Computed values

DFT (r2SCAN) predicts that Dy2Pd2Pb (space group P4/mbm) has a formation energy per atom of -0.9 eV per atom.
DFT (r2SCAN) predicts that YCo2BP (space group I4mm) has a mean Bader charge on yttrium atoms of 1.73 e, a mean Bader charge on cobalt atoms of -0.12 e, a mean Bader charge on boron atoms of -0.54 e and a mean Bader charge on phosphorus atoms of -0.96 e.
DFT (r2SCAN) gives Mg2RhGa3 (space group C2/c) a 450 nm reflectance of 60 %, a 550 nm reflectance of 58 %, a 633 nm reflectance of 59 % and a 650 nm reflectance of 59 %.
DFT (r2SCAN) predicts that Rb4RuF6 (space group R-3c) has an optical dielectric constant of 2.31, a frequency of the lowest Γ-point optical mode of 40 1/cm and a maximum phonon frequency ω_max at Γ (with NAC) of 419 1/cm.
hybrid DFT (HSE06) gives ordered La3SbTe1.5S0.5 (space group C2/m) a computed band gap in the presence of spin-orbit coupling of 0.00 eV.
r2SCAN+rVV10 predicts that AgVP2Se6 (space group P1) has an effective mass of holes at 21° to the b-axis of 0.71 mₑ, a valence-band hole effective mass at an angle of 17° to c of 1.2 mₑ and a hole eff. mass (21° from bc-plane normal) of 3.3 mₑ.
DFT (r2SCAN) gives PtRu3 (space group Pm-3m) a lowest ω_opt(Γ) (< 0 if imaginary) of 128.0 1/cm.
DFT (r2SCAN) gives PaPuP2 (space group R-3m) a nearest-neighbour Pa–P distance of 2.81 Å and a nearest-neighbour Pu–P distance of 2.85 Å.
DFT (r2SCAN) gives CaBi2ZrO6 (space group R3) a nearest-neighbour Zr–O distance of 2.05 Å, a nearest-neighbour Bi–O distance of 2.22 Å and a nearest-neighbour Ca–O distance of 2.28 Å.
r2SCAN+U predicts that VO2 (space group I4/m) (temp. 300 K) has a lattice thermal conductivity along the a axis within a single 100 nm grain of 4.1 W/m·K, a lattice thermal conductivity along the b axis within a single 100 nm grain of 4.1 W/m·K and an intragrain lattice thermal conductivity along c for a grain size of 100 nm of 13 W/m·K.
r2SCAN+rVV10 shifted to the HSE06 gap predicts that alpha-PbO2-type CaCl2 has a refractive index at 589 nm for light polarized along a of 1.68, a refractive index nb at 589 nm of 1.69 and an index of refraction along c at a wavelength of 589 nm of 1.70. Measurements on CaCl2 (Pnnm) find a refractive index of 1.52 (at 589 nm, 298 K). Measurements on CaCl2 (hydrophilite, Pnnm) find a refractive index of 1.605 (at 589 nm).
DFT (r2SCAN) gives Sr2NiAgAs2 (space group P-6m2) a Sr-4d N(EF) per eV per Sr atom of 0.17, a Ni-3d N(EF) per eV per Ni atom of 1.69, an Ag-4d N(EF) per eV per Ag atom of 0.067, an As-4s N(EF) per eV per As atom of 0.010 and an As-4p N(EF) per eV per As atom of 0.40.
DFT (r2SCAN) gives TbS2 (space group P21/c) a mean on-site force constant Φii of Tb of 123 N/m and a mean on-site force constant Φii of S of 122 N/m.
r2SCAN+rVV10 gives TbGaSn2O7 (space group P21/c) an atomic volume of 13 A^3/atom.
DFT (r2SCAN) gives ordered BeTe0.6Se0.4 (space group C2) (elements: metals) (remark: another defect is cheaper) a lowest antisite pair formation energy of 8.69 eV.
r2SCAN with HSE06 band edges predicts that interstitial barium (Ba_i) in BaTe4O9 (space group C2/c) (remark: further charges may be stable) has a zero-phonon line for hole capture in charge state +1 of 2.54 eV, a lattice relaxation energy for hole capture by the +1 charge state of 1.43 eV, a mean phonon energy of the q → q + 1 hole-capture transition with q = +1 of 47 meV, a lower bound to the Huang-Rhys S factor for hole capture at a centre in charge state +1 of 30.8, a ΔEb (classical, nonradiative hole capture, q = +1) of 0.22 eV and a vertical emission energy for radiative hole capture by the +1 state of 1.11 eV.